First-principles data

At the r²SCAN+U level, Mn2TiF8 (C2/m) shows a maximum sphere-projected spin moment of 4.24 μB. At the r2SCAN level, V6Cr3Mn (P2_1/m, No. 11) shows a maximum sphere-projected spin moment of 2.12 μB.